Simulation summary

At the r2SCAN+rVV10, harmonic level, CdInAsS in R3m shows a r2SCAN wavenumber of the lowest Γ-point optical phonon (negative when imaginary) of 41 cm⁻¹, a highest zone-centre mode frequency from r²SCAN, neglecting LO–TO splitting of 278 cm⁻¹, a lowest cell-doubling phonon frequency (r2SCAN, negative if imaginary) of 31 cm⁻¹, an upper limit of the r2SCAN phonon spectrum of 314 cm⁻¹, a mode-averaged phonon frequency ω_avg from the r2SCAN meta-GGA of 159 cm⁻¹ and a r2SCAN ratio of the top to the bottom of the first phonon gap (1 if gapless) of 1.24.
According to r2SCAN, harmonic, Tc2Zr in Fd-3m, no. 227 has a r2SCAN wavenumber of the lowest Γ-point optical phonon (negative when imaginary) of 132 cm⁻¹, a highest zone-centre mode frequency from r²SCAN, neglecting LO–TO splitting of 293 cm⁻¹, a lowest cell-doubling phonon frequency (r2SCAN, negative if imaginary) of 68 cm⁻¹, a largest-magnitude imaginary frequency in the r2SCAN phonon spectrum (shown as negative, 0 if none) of 0 cm⁻¹, an upper limit of the r2SCAN phonon spectrum of 293 cm⁻¹ and a mode-averaged phonon frequency ω_avg from the r2SCAN meta-GGA of 150 cm⁻¹.
At the r2SCAN, harmonic level, Y16SiC7S8 in P-1, no. 2 shows a r2SCAN wavenumber of the lowest Γ-point optical phonon (negative when imaginary) of 103 cm⁻¹, a highest zone-centre mode frequency from r²SCAN, neglecting LO–TO splitting of 495 cm⁻¹, a lowest cell-doubling phonon frequency (r2SCAN, negative if imaginary) of 61 cm⁻¹, a largest-magnitude imaginary frequency in the r2SCAN phonon spectrum (shown as negative, 0 if none) of 0 cm⁻¹, an upper limit of the r2SCAN phonon spectrum of 515 cm⁻¹ and a mode-averaged phonon frequency ω_avg from the r2SCAN meta-GGA of 237 cm⁻¹.